Calculated properties

[r2SCAN] ThCa2Si8O20 (I422, No. 97): mean Bader charge on calcium atoms = 1.64 e, mean Bader charge on thorium atoms = 2.97 e, mean Bader charge on silicon atoms = 3.35 e, mean Bader charge on oxygen atoms = -1.65 e
[r2SCAN+rVV10] Y4PTe3 (Cmmm, No. 65): reflectivity (450 nm) = 23 %, reflectivity (550 nm) = 24 %, reflectivity (633 nm) = 24 %, reflectivity (650 nm) = 27 %
[r2SCAN] ordered IrGe0.5Si0.5 (P21/m, No. 11): PDOS(EF) of iridium 5d orbitals per eV per atom of Ir = 0.62, PDOS(EF) of germanium 4s orbitals per eV per atom of Ge = 0.064, PDOS(EF) of germanium 4p orbitals per eV per atom of Ge = 0.32, PDOS(EF) of silicon 3p orbitals per eV per atom of Si = 0.25
[r2SCAN] cesium zinc silicide Cs2ZnSi (Cmcm, No. 63), -3% (001) biaxial strain (remark: doubtful): effective mass of electrons = 0.59 m_e
[HSE06+D3(BJ)] 2Ha-tantalum diselenide: lowest optical-branch frequency at the BZ center (negative for an imaginary mode) = 22.64 cm-1
[r2SCAN] LaPN2 (C2/c) (remark: without LO-TO splitting): maximum zone-center phonon frequency (no LO-TO splitting) = 990 cm-1
[r2SCAN] zircon-type LuPO4 (I41/amd): specific heat capacity at constant volume cV (T = 298 K) = 0.366 J/(g K)
[r2SCAN] Cu6OF11 (P1, No. 1): occupation n_3d per Cu atom = 9.1, occupied Cu 3d band center relative to the valence band maximum = -2.31 eV, occupation n_2p per O atom = 5.0, occupied O 2p band center relative to the valence band maximum = -2.65 eV, occupation n_2p per F atom = 5.7, occupied F 2p band center relative to the valence band maximum = -4.47 eV
[PET-OMat-S (machine-learned potential)] SrPt2Ge (R-3m): c44 = 17.34 GPa, frequency of the highest optical mode at Γ in the computed cell = 194.1 cm-1, Hill-averaged Poisson ratio = 0.338, polycrystalline longitudinal sound velocity = 3.348 km/s, S-wave velocity of the polycrystalline material = 1.657 km/s, Debye temperature (elastic) = 196.1 K
[DD-RSH-CAM] alpha-quartz silicon dioxide, sodium at an interstitial site (remark: further charges may be stable): ε(1+/0) − Ev = 9.74 eV, donor ionization energy (1+/0) = 1.20 eV
[r2SCAN+rVV10] CaLa2Se3 (P-3m1), (10-10) surface, ending in half a plane of CaSe over LaSe: half the trace of the surface stress tensor (tensile positive) = 0.5 N/m
[r2SCAN+rVV10] CaIn2Te4 (I4/m): mh* (ab plane) = 1.6 m_e, effective hole mass along the crystallographic c axis = 0.23 m_e
[HSE06 + spin-orbit coupling] beta-HfMo2O8 (C2/c), electrons: Seebeck coefficient S at T = 300 K and doping concentration 1e+18 cm⁻³ = -569 μV/K, Seebeck coefficient S at T = 300 K and doping concentration 1e+19 cm⁻³ = -372 μV/K, Seebeck coefficient S at T = 300 K and doping concentration 1e+20 cm⁻³ = -189 μV/K, Seebeck coefficient S at T = 300 K and doping concentration 1e+21 cm⁻³ = -70 μV/K
[r2SCAN+rVV10 with HSE06 band edges] ZrPtGe (001) contact to rhombohedral indium monoselenide (0001) (remark: this method failed a lab check: a barrier's change between two metals on one substrate): Ec − EF at the interface = -0.20 eV, EF − Ev at the interface = 1.32 eV
[r2SCAN] La-Ni-In compound LaNiIn4 (Pmma, No. 51): electronic DOS at the Fermi energy = 0.60 per eV per atom
[r2SCAN] WC-type MoN (P-6m2): heat of formation = -0.41 eV atom⁻¹ [expt.: MoN (phase not stated): formation enthalpy = -0.363 eV/atom]